Simulation summary

| formula | space group | system | theory | remark | result | observed |
|---|---|---|---|---|---|---|
| YCuGe | P63/mmc, hexagonal | - | r²SCAN | - | ħω_ph at 50% of cumulative ρ(77 K) 13 meV | - |
| BiMoO4 | Pnc2, orthorhombic | - | r2SCAN+U | - | electron effective mass m* 1.40 mₑ | - |
| NaLaGa4S8 | Fddd, orthorhombic | sulfur vacancy, Wyckoff position 32h (0.0, 0.0, 0.58) | r2SCAN with HSE06 band edges | further charges may be stable | full width at half maximum of the emission band at 300 K for electron capture at charge +1 0.55 eV | - |
| AgZnF5 | C2/c | - | r2SCANh | - | formation energy from the elements -1.78 eV/atom | - |
| Ba2Fe2N3 | Cmce, orthorhombic | - | r²SCAN | - | volume per atom 18.2 Å³/atom | - |
| Ag2Zn2Fe(PO4)3 | Cc, monoclinic | - | r2SCAN+U | - | G 44 GPa; Young's modulus 120 GPa | - |
| 15R-ZnS | - | +1.5% strain applied along the [0001] axis | vdW-DF-C09 | - | theoretical E_gap 2.15 eV | unstrained ZnS (zincblende, F-43m): band gap 3.68 eV (300 K) |
| Ga5As3Se3 | Pmm2 | As vacancy | DD-RSH-CAM | further charges may be stable | charge-state transition level (+1/+3) referenced to the VBM 0.08 eV; charge-state transition level (+1/+3) under the CBM 1.61 eV; charge-state transition level (−1/+1) referenced to the VBM 0.73 eV; charge-state transition level (−1/+1) under the CBM 0.96 eV; charge-state transition level (−2/−1) referenced to the VBM 1.50 eV; charge-state transition level (−2/−1) under the CBM 0.20 eV | - |